Simulation summary

Q: What does r²SCAN+rVV10 give for trigonal CoGaNbS<sub>5</sub> (P-3m1) (remark: the magnetic order is undecided)?
A: The largest atomic moment is 0.37 μB, the magnetisation is 0.05 T, the size of the spin polarisation at Fermi level is 73 % and the lead of parallel spins over the best other order is 0.0 meV per magnetic atom.

Task: estimate the r2SCAN result for monoclinic Ba<sub>4</sub>PdZn (C2/c).
Answer: mean Bader charge (Ba) 0.80 e, mean Bader charge (Pd) -1.75 e and mean Bader charge (Zn) -1.45 e